First-principles data

Task: estimate the r2SCAN result for La2Rh3C2 in Cm.
Answer: calculated bandgap 0.00 eV

Q: What does HSE06 give for ordered K$_{0.5}$Na$_{0.5}$AlSb$_{4}$ in Pmn2$_{1}$?
A: The calculated bandgap is 0.69 eV.

Q: What does HSE06 give for F$_{6}$ThTl$_{2}$ in P$\bar{6}$2m?
A: The calculated bandgap is 4.77 eV.

Q: What does HSE06 give for ordered AgTe$_{0.5}$SeS$_{0.5}$ in Cc?
A: The calculated bandgap is 1.29 eV.